{"formula": "CsAgPb2Cl6", "sg": "P1, #1", "xc": "r2SCAN+rVV10 shifted to the HSE06 gap", "refractive index extrapolated to infinite wavelength": 1.96, "electronic part of the relative permittivity (ε_el)": 3.84, "refractive index at 589 nm": 2.03, "static electronic birefringence": 0.051, "Δn at 589 nm": 0.062, "V_d": 18}